Compound	Symmetry	Functional	Result	expt.
orthorhombic ordered MgTe0.75S0.25	#31	r2SCAN+rVV10 shifted to the HSE06 gap	long-wavelength refractive index 2.23; electronic contribution to the dielectric constant 4.98; refractive index at 589 nm 2.35; long-wavelength Δn 0.025; optical anisotropy Δn (589 nm) 0.034; Abbe number Vd 14	-
triclinic C34H20N2O8	#2	r2SCAN+rVV10 shifted to the HSE06 gap	long-wavelength refractive index 1.96; electronic contribution to the dielectric constant 3.86; refractive index at 589 nm 2.14; long-wavelength Δn 0.577; optical anisotropy Δn (589 nm) 1.187; threshold energy for direct absorption of 1 per micrometer 1.57 eV	-
monoclinic K3SmF6	#14	r2SCAN shifted to the HSE06 gap	long-wavelength refractive index 1.40; electronic contribution to the dielectric constant 1.97; refractive index at 589 nm 1.41; long-wavelength Δn 0.007; optical anisotropy Δn (589 nm) 0.007; Abbe number Vd 94	-
HgGeI4	C2/m	r2SCAN+rVV10 shifted to the HSE06 gap	long-wavelength refractive index 2.69; electronic contribution to the dielectric constant 7.21; refractive index at 589 nm 3.09; long-wavelength Δn 0.072; optical anisotropy Δn (589 nm) 0.136; threshold energy for direct absorption of 1 per micrometer 2.24 eV	-
orthorhombic SiO2	#72	r2SCAN shifted to the HSE06 gap	long-wavelength refractive index 1.51; electronic contribution to the dielectric constant 2.29; refractive index at 589 nm 1.52; long-wavelength Δn 0.002; optical anisotropy Δn (589 nm) 0.002; Abbe number Vd 92	SiO2 (amorphous): electronic permittivity = 2.25; SiO2 (quartz, P3121): refractive index = 1.553 (at 589.3 nm, 293 K), size of the birefringence = 0.009 (approximate value)
tetragonal ZrO2	#85	r2SCAN shifted to the HSE06 gap	long-wavelength refractive index 2.19; electronic contribution to the dielectric constant 4.81; refractive index at 589 nm 2.24; long-wavelength Δn 0.003; optical anisotropy Δn (589 nm) 0.004; Abbe number Vd 39	ZrO2 (baddeleyite, P21/c): size of the birefringence = 0.07 (greatest minus least index); ZrO2 (cubic, Fm-3m): refractive index = 2.149 (single crystal, at 683 nm, cubic phase retained at room temperature); ZrO2 (phase not stated): electronic permittivity = 4.84
C12H18O2S	C2	r2SCAN+rVV10 shifted to the HSE06 gap	long-wavelength refractive index 1.68; electronic contribution to the dielectric constant 2.82; refractive index at 589 nm 1.71; long-wavelength Δn 0.159; optical anisotropy Δn (589 nm) 0.180; Abbe number Vd 33	-
orthorhombic SrAl2O4	#40	r2SCAN shifted to the HSE06 gap	long-wavelength refractive index 1.63; electronic contribution to the dielectric constant 2.66; refractive index at 589 nm 1.65; long-wavelength Δn 0.008; optical anisotropy Δn (589 nm) 0.008; Abbe number Vd 59	SrAl2O4 (P21): refractive index = 1.649 (at 589 nm, least principal value)